1. C₄H₈CdO₆ (P2₁/c, #14): r2SCAN+rVV10 O 2p PDOS per atom integrated over occupied states 4.9, oxygen 2p band centre (filled states only, valence band top at zero) -3.17 eV
2. Sc(NH3)Br3 (P-1): DFT-HSE06 calculated bandgap 4.3 eV
3. scheelite-type potassium pertechnetate (I4₁/a, #88), (001) surface, 2 O termination above KTc, from the bulk band edges: DFT-HSE06 surface IP 8.7 eV
4. amorphous Ge₄₀Te₃₄Se₂₆: r2SCAN with HSE06's shift (remark: a learned potential made the glass; this method failed a lab check: Tauc gap, between like materials) calculated Tauc gap energy E_T 0.660 eV
5. InAsS4 (I-4), S vacancy: r2SCAN+rVV10 with HSE06 band edges full width at half maximum of the emission band at 300 K for hole capture at charge -1 0.42 eV
6. α-NbPd₃, +1.8% shear strain between [110] and [001]: DFT-HSE06 softest optical mode frequency at q = 0 (negative if unstable) 140.3 cm⁻¹
7. Cs₃Pm(PO₄)₂ (P3̄m1, #164): r2SCAN shifted to the HSE06 gap n_⊥c (λ = 589 nm) 1.70, refractive index along the c axis at 589 nm 1.67
8. Ca₂NiPd₂ (Immm, #71): DFT-r2SCAN ε_2 at 0.5 eV excluding the intraband (Drude) term 68, ε_2 at 0.75 eV excluding the intraband (Drude) term 30, ε_2 at 1 eV excluding the intraband (Drude) term 22, ε_2 at 1.25 eV excluding the intraband (Drude) term 22, ε_2 at 1.5 eV excluding the intraband (Drude) term 18, ε_2 at 2 eV excluding the intraband (Drude) term 14
9. lead hafnate (R3m, #160): DFT-r2SCAN E_form -2.8 eV per atom
10. TbBi₂O₄Br (P4/mmm, #123), point defect N_O, in the growth that favours it most: r2SCAN with HSE06 band edges formation energy at the VBM for charge state +3 0.25 eV, formation energy at the VBM for charge state +2 1.18 eV, formation energy at the VBM for charge state 0 3.41 eV, formation energy at the VBM for charge state -1 4.67 eV
11. Sc₂Ni₂Sn (P4/mbm, #127): r2SCAN+rVV10 elongation of the equilibrium crystal habit 1, ECS flatness 1.1, surface area fraction of the dominant form on the equilibrium crystal shape 32 %, average surface energy γ_avg of the Wulff particle 1.67 J/m2, energy of formation of a 5 nm nanocrystal -0.394 eV per atom, sphericity (Wulff construction) 0.96
12. Ag2Mn3O8 (C2/m): r2SCAN+U Ag 4d PDOS per atom integrated over occupied states 9.5, E_F-referenced center of mass of the occupied Ag 4d partial DOS -2.64 eV, Mn 3d PDOS per atom integrated over occupied states 4.8, E_F-referenced center of mass of the occupied Mn 3d partial DOS -4.51 eV, O 2p PDOS per atom integrated over occupied states 4.9, E_F-referenced center of mass of the occupied O 2p partial DOS -3.70 eV
13. Sr₂ZnP₂ (Cmc2₁, #36), point defect La_Sr, site 4a at 0 0.03 0: DFT-HSE06 (+/0) defect level above the top of the valence band 1.52 eV, (+/0) defect level below the bottom of the conduction band 0.02 eV
14. Mg2IrSn2 (C2/m): DFT-r2SCAN (remark: elastically unstable) volumetric mass density 7.36 g/cm^3
15. MgAl₂SnSb₄ (I4̄, #82), temperature: 600, bands: hse06, carriers: electrons, doping: 19: AMSET without the carriers' screening of phonons (r2SCAN's bands fitted to HSE06's, with spin-orbit coupling) Fröhlich scattering fraction for electrons in the impurity-free crystal at 600 K 88 %, intrinsic electron–polar-phonon scattering rate at 600 K 15.6 per ps, electron conductivity σ_n at 600 K (10¹⁹ electrons/cm³, AMSET) 456 S/cm, S (AMSET, n_e = 10¹⁹ cm⁻³, T = 600 K) -250 μV/K
16. Mg₃Ag₆Ga₂ (C2/m, #12): DFT-r2SCAN V/N 18 Å³ per atom
17. Ir₃Ga₂B (Pmm2, #25): DFT-r2SCAN V/N 13 Å³ per atom
18. TiW3N4 (Imm2), (100) surface, 5.7 Å film: r2SCAN+D3(BJ) work function φ 4.5 eV
19. Cs₂CaMgMn₂Bi₄ (P4₂/mcm, #132): DFT-r2SCAN V/N 37 Å³ per atom
20. YPd₅Sn (P4/mmm, #123): DFT-r2SCAN volumetric mass density 9.76 g/cm^3, signed distance to the hull of all other phases (positive above) 17 meV atom⁻¹, cohesive energy 4.70 eV per atom, electronic density of states at the Fermi level N(E_F) 0.18 per eV per atom
21. Pb₂Bi₂Te₅ (P3̄m1, #164): r2SCAN+rVV10 ε_2 at 0.5 eV excluding the intraband (Drude) term 26, ε_2 at 0.75 eV excluding the intraband (Drude) term 22, ε_2 at 1 eV excluding the intraband (Drude) term 22, ε_2 at 1.25 eV excluding the intraband (Drude) term 24, ε_2 at 1.5 eV excluding the intraband (Drude) term 22, ε_2 at 2 eV excluding the intraband (Drude) term 35
22. CrRuAs (Pnma): DFT-r2SCAN largest sphere-integrated spin magnetic moment 3.28 μB, relative energy of the lowest-lying non-altermagnetic spin structure (lowest altermagnet taken as zero) -108 meV per magnetic atom
23. SrPbSn₂Se₄ (P2/m, #10): r2SCAN+rVV10 hole mass m_h at 6 degrees from [101] 0.098 m_0, b-axis hole effective mass 0.099 m_0, hole mass m_h at 6 degrees from [101̄] 0.11 m_0
24. calcium orthostannate (Pbam, #55): DFT-HSE06 softest optical mode frequency at q = 0 (negative if unstable) 106.5 cm⁻¹
25. Sc₂(SeO₃)(SeO₄)(TeO₃) (P2₁/c, #14), (100) surface, a half-occupied layer of O termination above a half-occupied layer of O and Te, from the bulk band edges: DFT-HSE06 surface IP 8.1 eV
26. La4RhPt3 (Pmm2): DFT-r2SCAN C11 120 GPa, C12 78.1 GPa, C13 63.3 GPa, C22 110 GPa, C23 85.3 GPa, C33 108 GPa
27. BaVMo₂O₈ (P3̄m1, #164): r2SCAN+U closest Mo–O contact distance 1.76 Å, closest V–O contact distance 2.05 Å, closest Ba–O contact distance 2.80 Å
28. SrCaGe2N4 (I-4): GW (G₀W₀@r2SCAN) calculated E_g^dir 4.17 eV, quasiparticle weight at the valence band maximum 0.78, quasiparticle weight at the conduction band minimum 0.81, bandgap calculated with spin–orbit coupling (SOC) 4.17 eV, calculated SOC-corrected minimum direct gap 4.17 eV
29. Ru₂MnSi (P4/mmm, #123): DFT-r2SCAN V/N 13 Å³ per atom
30. Ca6PuO8 (Fm-3m): DFT-r2SCAN E_form -3.2 eV per atom
31. CsHgBiF₆ (P312, #149): WC calculated min. direct gap 3.440 eV
32. Li2PaPd5 (I4/mmm): DFT-r2SCAN reflectance at a wavelength of 450 nm 51 %, reflectance at a wavelength of 550 nm 50 %, reflectance at a wavelength of 633 nm 50 %, reflectance at a wavelength of 650 nm 51 %